| Crystal | Space group | Functional | Result |
|---|---|---|---|
| Al2GaP2As | I4mm | GFN1-xTB (tight binding) | unit-cell volume 209.2 Å³; number of formula units Z 2 |
| Al6GaP3As4 | R3m | rVV10 | cell volume (hexagonal axes) 948.1 Å³; number of atoms in the cell 42; volume per atom 22.57 Å³ |
| K2Mg2TeO6 | C2/m | DFT-r2SCAN | volume of the unit cell 303.8 Å³; number of atoms in the cell 22; volume per atom 13.81 Å³ |
| YCuSn | P6_3mc | SevenNet-l3i5 (machine-learned potential) | volume of the conventional unit cell 130.6 Å³; number of atoms in the cell 6 |
| Pb4SeTe3 | C2/m | PET-OMAD-S (machine-learned potential) | unit cell volume 514.4 Å³; number of formula units Z 2 |
| KLiSi2O5 | P21 | DFT-r2SCAN | volume of the conventional unit cell 239.8 Å³; number of atoms in the cell 18 |
| MgSnCl6 | P312 | DFT-PBEsol | unit cell volume 182.8 Å³; number of formula units Z 1 |
| Zr3CrAl3Si2 | P-62m | DFT-r2SCAN | unit cell volume 152.9 Å³; number of atoms in the cell 9 |
| Hg3ZnTe4 | I-42m | DFT (LDA) | unit cell volume 513.9 Å³; number of formula units Z 2 |
| PSO | I4/mmm | DFT (LDA) | unit cell volume 156.1 Å³; number of formula units Z 4 |
| LaY4N5 | C2/m | DFT-r2SCAN | unit cell volume (60 atoms) 926.4 Å³ |
| Ag4BeGa3(SO4)8 | P1 | r2SCANh | cell volume (48 atoms) 583.7 Å³; volume per atom 12.16 Å³ |